Simulation summary

In2S2Se (C2/c, No. 15); PET-OMAD-S (machine-learned potential); cell volume V: 461.8 Å³; number of atoms in the cell: 20; volume per atom: 23.09 Å³
VCoNiZn (P4mm, No. 99); r²SCAN; volume of the conventional unit cell: 47.40 Å³; number of formula units Z: 1; volume per atom: 11.85 Å³
Ir2Ni4In2BC (I4/mmm, No. 139); SOGGA11; volume of the unit cell: 265.5 Å³; number of atoms in the cell: 20; volume per atom: 13.27 Å³
Zn2STe (P3m1); GGA-PBEsol; conventional cell volume: 93.72 Å³; number of atoms in the cell: 4
HfO2 (P42/nmc); GGA-PBE; volume of the unit cell: 67.96 Å³; number of formula units Z: 2
Sr3GeO (Imma); OFR2; cell volume (Z = 4): 504.2 Å³
GaSi3N5 (P21, No. 4); r²SCAN; unit-cell volume: 383.0 Å³; number of atoms in the cell: 36
TiSi3C4 (P-4m2); PET-MAD-S 1.6 (machine-learned potential); unit-cell volume (Z = 1): 88.10 Å³
ZnGeWO6 (P-31c, No. 163); r²SCAN; cell volume V: 182.6 Å³; number of atoms in the cell: 18
Tl2HgI4 (I-42m, No. 121); r²SCAN+rVV10; conventional cell volume: 533.8 Å³; number of formula units Z: 2
Cr2OSe2 (I4/mmm, No. 139); r²SCAN+rVV10; cell volume V: 177.6 Å³; number of formula units Z: 2
Ir2InP (Pmmn); r²SCAN; volume of the conventional unit cell: 133.0 Å³; number of atoms in the cell: 8
face-centered cubic Rh; r²SCAN; conventional cell volume (4 atoms): 55.03 Å³
YSb3S6 (P21/m, No. 11); r²SCAN+rVV10; cell volume V (Z = 2): 488.2 Å³
chalcopyrite AgGaTe2; HSE; volume of the conventional unit cell: 493.5 Å³; number of formula units Z: 4
Al3PAs2 (P3m1, No. 156); GFN1-xTB (tight binding); unit-cell volume: 129.1 Å³; number of atoms in the cell: 6; volume per atom: 21.51 Å³
ZrO2 (Pbca, No. 61); r²SCAN; unit-cell volume (24 atoms): 320.4 Å³; volume per atom: 13.35 Å³
SrCoGeO4 (Cc, No. 9); r²SCAN+U; unit-cell volume: 402.9 Å³; number of formula units Z: 4
TiMoGe4 (C2/m); r²SCAN+SOC; unit cell volume: 185.7 Å³; number of formula units Z: 2
TiCrH4 (R-3m); r²SCAN; unit cell volume (hexagonal axes, 18 atoms): 126.0 Å³
GaSiO3 (P-31m, No. 162); SevenNet-0 (machine-learned potential); conventional cell volume (10 atoms): 120.3 Å³
ZrTa2MoS8 (Pmm2, No. 25); SCAN+rVV10 (remark: doubtful); unit-cell volume (Z = 1): 238.6 Å³; volume per atom: 19.89 Å³
Ti4CuNi (P4/mmm); HSE12s; unit-cell volume: 89.17 Å³; number of formula units Z: 1; volume per atom: 14.86 Å³
Ca3Mg4Pd4 (Immm, No. 71); r²SCAN; unit cell volume (Z = 2): 476.7 Å³; volume per atom: 21.67 Å³
spinel CdIn2O4; PET-MAD-S 1.6 (machine-learned potential); unit cell volume: 776.9 Å³; number of atoms in the cell: 56; volume per atom: 13.87 Å³
CsLi6NbO6 (R-3m, No. 166); HSE; unit-cell volume (hexagonal axes): 439.3 Å³; number of formula units Z: 3
Cd6Te5Se (Cm); Stillinger-Weber (force field); conventional cell volume (Z = 2): 788.9 Å³; volume per atom: 32.87 Å³
AgCuPdBi (F-43m, No. 216); GGA-PBEsol; cell volume: 279.7 Å³; number of atoms in the cell: 16
ScFeBC (P4mm, No. 99); MACE-MPA-0 (machine-learned potential); conventional cell volume (8 atoms): 86.36 Å³; volume per atom: 10.79 Å³
B2NP (P-4m2, No. 115); PET-MAD-S 1.6 (machine-learned potential); unit cell volume (Z = 1): 35.17 Å³; volume per atom: 8.791 Å³
Ba3Ti2O6(O2) (C2/m, No. 12); r²SCAN+U+rVV10; unit cell volume: 750.4 Å³; number of formula units Z: 4
Tl2CdTiO4 (I-4, No. 82); MACE-MPA-0 (machine-learned potential); unit cell volume: 313.7 Å³; number of formula units Z: 2